With r²SCAN+rVV10, we obtain for LiTlZrSe3 (P21/m) a Tl 6s orbital occupancy per atom of 1.9, a centroid of the occupied Tl 6s PDOS (E_VBM = 0) of -4.54 eV, a Tl 6p orbital occupancy per atom of 0.9, a Zr 4d orbital occupancy per atom of 2.6, a Se 4p orbital occupancy per atom of 4.7 and a centroid of the occupied Se 4p PDOS (E_VBM = 0) of -2.28 eV.
With r2SCAN, we obtain for a (001)-oriented surface of orthorhombic Zr₃Cr₂Ga₆ (Pmmn) a work function Φ of 3.9 eV.
With r²SCAN+U, we obtain for triclinic CoMoO₃(SeO₃)·H₂O (P1̄) a m_h* (10° from a) of 6.9 m_e and an effective hole mass 5° away from the [111] direction of 24 m_e.
Calculations on rhombohedral KLi₆RhO₆ (R3̄m) with r2SCAN yield a Curie temperature T_C of 142 K, a mean-field critical temperature of 196 K, a θ_CW of 196 K and a magnon bandwidth of 99 meV.
Measurements on Cu0.5Ni0.5 (alloy, Fm-3m) find a Young's modulus of 200 GPa (film, homogeneous annealed foil, (111) texture, in-plane, microtensile test). With r2SCAN, we obtain for L11 NiCu a shear modulus of 81 GPa and an elastic modulus (E) of 213 GPa.
Calculations on hexagonal La₃Mg₃Pt₂Cu (P6̄2m) with r2SCAN yield a La 5d orbital occupancy per atom of 2.5, an occupied La 5d band center relative to the Fermi level of -2.19 eV, a La 4f orbital occupancy per atom of 0.2, an occupied La 4f band center relative to the Fermi level of -1.96 eV, a Pt 5d orbital occupancy per atom of 9.0 and an occupied Pt 5d band center relative to the Fermi level of -3.41 eV.
Calculations on a sulfur vacancy (V_S) in monoclinic Ag₂Ga₂TeS₃ (C2) (Wyckoff 4c, x = 0.25, y = 0.71, z = 0.7) with r²SCAN with HSE06 band edges (remark: further charges may be stable) yield a zero-phonon line energy E_ZPL for capture of a hole by the defect with charge -1 of 1.48 eV, a Franck–Condon relaxation energy on hole trapping by the -1 charge state of 0.22 eV, an avg. phonon energy (h⁺ capture at q = -1) of 24 meV, a classical hole capture barrier (q = -1) of 1.82 eV, an emission peak energy for radiative hole capture in charge state -1 of 1.26 eV and an emission FWHM at room temperature for hole capture in charge state -1 of 0.26 eV.
Calculations on ScCoBN (P4/nmm) with r2SCAN yield a mean atomic volume of 10 Å3/atom.
With r2SCAN, we obtain for dilute oxygen incorporated on the boron sublattice (O_B) in hexagonal TiB₂ a ΔH_sol at saturation of 6.86 eV, a volume change of 3.7 Å³ per solute atom and a binding energy E_b of the most strongly bound adjacent solute–vacancy pair of 3.26 eV.
Calculations on Mn2AlSn3Si3 (Cmcm) with r2SCAN yield a mean atomic volume of 18 Å3/atom.
Calculations on CdHfN2 (R-3m) (+1.6% biaxial strain in the (0001) plane, other dimensions held) with r²SCAN+SOC yield a ΔE vs. the undeformed cell of 10.20 meV atom⁻¹ and an average in-plane stress (tensile positive) of 7.794 GPa.
With r2SCAN, we obtain for rhombohedral Lu₆IrO₁₂ (R3̄) an average Bader charge of Lu of 2.21 e, an average Bader charge of Ir of 2.30 e and an average Bader charge of O of -1.30 e.
With r²SCAN+rVV10 with HSE06 band edges, we obtain for Sn on Sb's site in AlSb (F-43m) (in the growth that favours it most) (remark: further charges may be stable) a defect formation energy at the valence band maximum (q = +1) of 1.18 eV, a defect formation energy at the valence band maximum (q = 0) of 1.03 eV and a defect formation energy at the valence band maximum (q = -1) of 1.32 eV.
Calculations on tetragonal NaMg₂AlS₄ (I4̄2m) with PBEsol yield a lowest Γ-point phonon frequency excluding acoustic modes (imaginary reported as negative) of 106.3 cm^-1, a mean high-frequency relative permittivity of 4.123, a κ_l,avg (300 K) of 5.226 W/m·K, an in-plane (⊥ c) lattice thermal conductivity at room temperature of 5.387 W/m·K, a phonon thermal conductivity along the c-axis at room temperature of 4.903 W/m·K and a Tr(κ_L)/3 at room temperature with zero isotopic mass variance of 5.264 W/m·K.
Calculations on cubic KNbO₃ (P = 4 GPa) with PBEsol yield an effective mass of electrons of 0.37 m_e.
Calculations on half-Heusler ZrNiGe (F4̄3m) (at a temperature of 300 K) with r2SCAN yield a third-order anharmonic force in classically sampled thermal configurations as a percent of the harmonic force of 12, a percentage contribution of four-phonon processes to the scattering of heat-carrying phonons of 6 and a 100 × κ_C/(κ_P + κ_C) of 0.00.
Calculations on tetragonal WNi₁₂Zn₃ (P4/mmm) with r2SCAN yield an electric field gradient V_zz at W of 2.08 ×10²¹ V/m² and an electric field gradient asymmetry η at the tungsten nucleus of 0.00.
With r²SCAN+rVV10 and r²SCAN, we obtain for monoclinic MgSb₂F₁₂ (C2) (remark: signs depend on the cell's orientation) an e14 of 0.03 C/m², an e16 of 0.05 C/m², an e21 of 0.06 C/m², an e22 of -0.06 C/m², an e23 of 0.01 C/m² and an e25 of -0.05 C/m².
With r2SCAN, we obtain for wolframite-type GaTaO4 (P2/c) (+1% uniaxial strain along [100], other dimensions held) a mean NN distance of 1.933 Å, a smallest first-neighbour distance of gallium of 1.961 Å and a longest center-to-vertex distance in the Ga coordination polyhedron of 2.051 Å.
With r2SCAN, we obtain for monoclinic NaLa₂PtO₆ (P2₁/c) a μ_Pt of 0.32 Bohr magnetons.
With r²SCAN+rVV10 shifted to the HSE06 gap, we obtain for orthorhombic C₆H₅AgN₂S (P2₁2₁2₁) a refractive index n along [100] at λ = 589 nm of 1.70, a n (E ∥ b, λ = 589 nm) of 2.10 and a n_c(589 nm) of 1.86.
With r2SCAN, we obtain for rhombohedral Y₂Rh₃Cu (R3̄m) an optical dielectric constant (real part, 633 nm) of -2.1 and an imaginary part of the dielectric function at 633 nm of 21.
With PBEsol, we obtain for triclinic Mg₄SiGe₃P₂As₆ (P1) (ε_[001] = +1.5%, uniaxial) a mean atomic volume of 24 Å3/atom.
Calculations on Ag2MnSiS4 (I-42m) with r²SCAN and HSE06 yield a highest electromechanical coupling k² in the thickness-shear mode of 4.4 %, a largest thin-film piezoelectric coefficient e_31,f of 0.31 C/m² and a (e_31,f²/ε)_max of 1.4 GPa.